Compound  Space group  Case  Functional  Result  lab value
BiCuO2  P6_3/mmc  -  HSE06 hybrid DFT  onset energy of strong light absorption (abs. coeff. 10/μm) 3.282 eV; R at 589 nm 16.32 %; real refractive index (589 nm) 2.356; k at 589 nm 0.000; real refractive index (193 nm) 2.151; k at 193 nm 1.387  -
Cu2Se3Si  Cc  -  HSE06 hybrid DFT  onset energy of strong light absorption (abs. coeff. 10/μm) 2.085 eV; R at 589 nm 31.63 %; real refractive index (589 nm) 3.495; k at 589 nm 0.492; real refractive index (193 nm) 2.330; k at 193 nm 1.508  -
Ca4O2SeTe  Amm2  -  DFT (PBEsol)  onset energy of strong light absorption (abs. coeff. 10/μm) 3.173 eV; R at 589 nm 20.03 %; real refractive index (589 nm) 2.617; k at 589 nm 0.083; real refractive index (193 nm) 1.551; k at 193 nm 1.951  -
Bi2TeO6  Cmce  -  r²SCAN+rVV10  onset energy of strong light absorption (abs. coeff. 10/μm) 3.370 eV; R at 589 nm 17.54 %; real refractive index (589 nm) 2.442; k at 589 nm 0.001; real refractive index (193 nm) 2.383; k at 193 nm 1.354  -
YLuN2  P-3m1  at 4 GPa  HSE06 hybrid DFT  onset energy of strong light absorption (abs. coeff. 10/μm) 1.730 eV; R at 589 nm 28.47 %; real refractive index (589 nm) 2.941; real refractive index (193 nm) 2.442; k at 193 nm 0.894  -
ClHSTi  R3m  -  HSE06+D3  onset energy of strong light absorption (abs. coeff. 10/μm) 2.387 eV; R at 589 nm 26.97 %; real refractive index (589 nm) 3.161; k at 589 nm 0.004; real refractive index (193 nm) 1.512; k at 193 nm 1.934  -
AgGaOS  Pc  P1 order with 50% unlike pairs  GW (G₀W₀@r²SCAN)  onset energy of strong light absorption (abs. coeff. 10/μm) 3.300 eV; R at 589 nm 18.35 %; real refractive index (589 nm) 2.498; real refractive index (193 nm) 2.444; k at 193 nm 1.198  -
Mg2PbSe4Zn  Pm  -  TM  onset energy of strong light absorption (abs. coeff. 10/μm) 2.262 eV; R at 589 nm 28.34 %; real refractive index (589 nm) 3.244; k at 589 nm 0.313; real refractive index (193 nm) 1.822; k at 193 nm 1.867  -
BiCl6KMg  P312  at 3 GPa  DFT (PBEsol)  onset energy of strong light absorption (abs. coeff. 10/μm) 4.003 eV; R at 589 nm 12.84 %; real refractive index (589 nm) 2.117; k at 589 nm 0.000; real refractive index (193 nm) 1.415; k at 193 nm 0.728  -
BaO3Sn2  C2/c  at 2 GPa  r2SCAN meta-GGA  onset energy of strong light absorption (abs. coeff. 10/μm) 2.267 eV; R at 589 nm 23.24 %; real refractive index (589 nm) 2.775; k at 589 nm 0.457; real refractive index (193 nm) 1.729; k at 193 nm 1.182  -
AgCdInMgS4  Cm  +3.6% shear strain between [001] and [010]  HSE06 hybrid DFT  onset energy of strong light absorption (abs. coeff. 10/μm) 3.846 eV; R at 589 nm 17.03 %; real refractive index (589 nm) 2.396; k at 589 nm 0.134; real refractive index (193 nm) 2.495; k at 193 nm 1.358  -
HSeY  P-6m2  -  BEEF-vdW  onset energy of strong light absorption (abs. coeff. 10/μm) 2.986 eV; R at 589 nm 29.84 %; real refractive index (589 nm) 3.406; k at 589 nm 0.062; real refractive index (193 nm) 1.718; k at 193 nm 2.299  -
HgPb4SeTe4  I4/mmm  -  B3LYP  onset energy of strong light absorption (abs. coeff. 10/μm) 1.795 eV; R at 589 nm 53.90 %; k at 589 nm 1.928; real refractive index (193 nm) 1.005; k at 193 nm 1.647  -
AuCl3  P2_1/c  +3% shear strain between [001] and [010]  M08-HX  onset energy of strong light absorption (abs. coeff. 10/μm) 5.462 eV; R at 589 nm 10.20 %; real refractive index (589 nm) 1.938; k at 589 nm 0.000; real refractive index (193 nm) 1.673; k at 193 nm 0.968  -
stillwellite-type BO5PPb  -  +2.4% biaxial strain in the (10-10) plane  HSE06 hybrid DFT  onset energy of strong light absorption (abs. coeff. 10/μm) 6.313 eV; R at 589 nm 8.242 %; real refractive index (589 nm) 1.805; k at 589 nm 0.000; real refractive index (193 nm) 2.367; k at 193 nm 0.194  -
Al4GaInP2Sb4  Cm  -  HSE06 hybrid DFT  onset energy of strong light absorption (abs. coeff. 10/μm) 2.691 eV; R at 589 nm 31.29 %; real refractive index (589 nm) 3.531; k at 589 nm 0.152; real refractive index (193 nm) 1.148; k at 193 nm 2.666  -
O8Se3Te  Pm  +1% uniaxial strain along [010]  HSE06+D3(BJ)  onset energy of strong light absorption (abs. coeff. 10/μm) 5.166 eV; R at 589 nm 12.38 %; real refractive index (589 nm) 2.086; k at 589 nm 0.000; real refractive index (193 nm) 2.509; k at 193 nm 1.255  -
AgClH2O  Pmma  +1% biaxial strain in the (001) plane  DD-r²SCANH  onset energy of strong light absorption (abs. coeff. 10/μm) 6.417 eV; R at 589 nm 6.684 %; real refractive index (589 nm) 1.697; k at 589 nm 0.000; real refractive index (193 nm) 2.098; k at 193 nm 0.152  -
Bi2Ca5O2  P4/mmm  -  GW (G₀W₀@HSE06)  onset energy of strong light absorption (abs. coeff. 10/μm) 2.630 eV; R at 589 nm 24.44 %; real refractive index (589 nm) 2.955; k at 589 nm 0.028; real refractive index (193 nm) 1.425; k at 193 nm 2.271  -
ZnSiP2  Pna21  +1.5% uniaxial strain along [100], other dimensions held  r2SCAN meta-GGA  onset energy of strong light absorption (abs. coeff. 10/μm) 2.924 eV; R at 589 nm 30.95 %; real refractive index (589 nm) 3.507; k at 589 nm 0.002; real refractive index (193 nm) 1.707; k at 193 nm 2.711  unstrained ZnSiP2 (I-42d): refractive index 3.06 (at 900 nm, in the basal plane, 300 K)
PbSnO2  Pmmn  on the lattice of BaSnO2  r²SCAN+rVV10  onset energy of strong light absorption (abs. coeff. 10/μm) 1.755 eV; R at 589 nm 17.18 %; real refractive index (589 nm) 2.292; k at 589 nm 0.482; real refractive index (193 nm) 1.800; k at 193 nm 1.244  -
AsIrTe  Pca2_1  -2.25% uniaxial strain along [010]  r²SCANh  onset energy of strong light absorption (abs. coeff. 10/μm) 2.456 eV; R at 589 nm 41.48 %; real refractive index (589 nm) 4.617; k at 589 nm 0.064; real refractive index (193 nm) 2.026; k at 193 nm 2.858  -
YScO3  Pnma  -  TASK  onset energy of strong light absorption (abs. coeff. 10/μm) 6.145 eV; R at 589 nm 10.69 %; real refractive index (589 nm) 1.972; k at 589 nm 0.000; real refractive index (193 nm) 2.792; k at 193 nm 0.411  -